DFT results

amorphous tantalum titanium silicon oxide (Ti/(Ta+Ti+Si) = 0.36, Si/(Ta+Ti+Si) = 0.1); r2SCAN+rVV10 (remark: a learned potential made the glass); harmonic heat capacity (500 K) 0.459 J/(g K); harmonic heat capacity (600 K) 0.478 J/(g K)
InZn2MgAc in I-4m2, no. 119; DFT-r2SCAN; electrons per atom (filled shells, In 5s) 1.4; band centre from the Fermi level (filled shells, In 5s) -5.61 eV; electrons per atom (filled shells, In 5p) 3.1; band centre from the Fermi level (filled shells, In 5p) -2.24 eV
Al(SO4)(OH)·3H2O in P-1, no. 2; r2SCAN+rVV10; mean Bader basin volume (Al) 3.1 Å³; mean Bader basin volume (H) 1.5 Å³; mean Bader basin volume (S) 3.5 Å³; mean Bader basin volume (O) 15.5 Å³
V4CrAl4Ga2SiO24 in P1, no. 1; DFT-HSE06; calculated band gap 3.06 eV
SnPdRhLa in P-6m2, no. 187, 119Sn Mössbauer effect; DFT-r2SCAN; isomer shift against CaSnO3 or SnO2 (Sn) 1.66 mm/s; quadrupole splitting (Sn) -1.39 mm/s; field gradient Vzz (Sn) 16.8 ×10²¹ V/m²; field gradient's asymmetry (Sn) 0.00
P-3m1 SnSe2(0001) on Fd-3m Si(111), fit 2; r2SCAN+rVV10; shortest distance across 2.33 Å
amorphous SiBON (24.7 at.% Si, 12.2 at.% B, 54.3 at.% O and 8.8 at.% N); r2SCAN with HSE06's shift (remark: a learned potential made the glass); calculated Tauc gap 5.890 eV; refractive index at 633 nm 1.538
SnHf2N in P63/mmc, no. 194, lattice fixed to that of Ti2SnN; r2SCAN+SOC; density of states within about 0.2 eV of the Fermi level 0.333 states/eV per atom
Ni2Si3 in P63/mmc, (10-13) surface, no spin; DFT-r2SCAN; work function 4.51 eV
Au2Ca5 in C2/c, no. 15; DFT-PBEsol; density of states within about 0.4 eV of the Fermi level 0.831 states/eV per atom
MnNdGeH in P4/nmm, no. 129; DFT-r2SCAN; sunlight absorbed by an opaque piece 52 %; daylight through a 10 nm film 24 %; width of hyperbolic range 0.00 eV; mean interband ε2 from 800 to 2500 nm 18
Cd4PdCa5 in P4/mmm, no. 123; PET-OMAD-S (machine-learned potential); formation energy -0.42 eV per atom
MgAsP in C222, no. 21, sheared by +1.5% between the [001] and [010] axes; DFT-HSE06; mean distance to the nearest neighbour 2.379 Å; shortest distance from P to its first shell of neighbours 2.202 Å; longest distance from P to its first shell of neighbours 2.615 Å
CuNiSrSi in R3m, no. 160; DFT-PBEsol; density of states within about 0.2 eV of the Fermi level 0.462 states/eV per atom; mean Fermi velocity 5.551 10⁵ m/s; shear modulus (Hill average) 37.11 GPa; Young's modulus (Hill average) 96.13 GPa; elastic constant C11 189.6 GPa; elastic constant C12 65.11 GPa
FrCrP2S7 in C2; r2SCAN+rVV10; field gradient Vzz (Fr) 16.6 ×10²¹ V/m²; field gradient's asymmetry (Fr) 0.57; field gradient Vzz (Cr) -0.54 ×10²¹ V/m²; field gradient's asymmetry (Cr) 0.48; quadrupole coupling size (Cr) 1.97 MHz; highest NQR line (Cr) 1.02 MHz
Be4CdTe5 in P-4m2, no. 115, temperature: 300; Boltzmann equation in the hybrid HSE06; mean lattice thermal conductivity at 300 K by the Boltzmann equation in HSE06 11.84 W/(m K); lattice thermal conductivity in its worst direction at 300 K by the Boltzmann equation in HSE06 4.64 W/(m K); ratio of the best direction's lattice thermal conductivity to the worst's at 300 K by the Boltzmann equation in HSE06 3.32; mean width of the phonons, as a share of their frequency, at 300 K by the Boltzmann equation in HSE06 0.54 %; share of the lattice thermal conductivity that is tunnelling between modes at 300 K by the Boltzmann equation in HSE06 1.17 %